First-principles data

crystal, symmetry, case, method, result
ReRb2Br2Cl4, #139, -, r2SCAN+rVV10, "sizes of spin moments (with spin-orbit coupling, Re) 1.78 μB"
WCo2Ni, I-4m2, "(100) surface, 3.5 Å film", PBEsol+DMFT, largest lasting moment of a d shell in the paramagnet 1.228 μB; largest instantaneous moment of a d shell 1.764 μB; mass enhancement of the quasiparticles 2.845